DFT results

[r2SCAN+rVV10] Hg2OCl (#13): unit cell volume = 340.3 Å³, number of atoms in the cell = 16
[r2SCAN+rVV10] LiCaBr3 (#11): unit cell volume (Z = 2) = 289.3 Å³
[r²SCAN] ZrPdAuTl (#216): volume of the unit cell = 304.9 Å³, number of formula units Z = 4
[r²SCAN] SrPtSi (#198): unit cell volume (Z = 4) = 275.9 Å³
[vdW-DF-C09] Li2SrAsP (I4mm): cell volume = 192.5 Å³, number of atoms in the cell = 10, volume per atom = 19.25 Å³
[LDA] MgLaCu2 (#225): unit-cell volume = 302.4 Å³, number of formula units Z = 4
[EAM (force field)] L12 AuCu3 (Pm-3m): volume of the unit cell (4 atoms) = 52.11 Å³
[r2SCAN+U+rVV10] MnNbCl6 (#149): unit-cell volume (8 atoms) = 199.0 Å³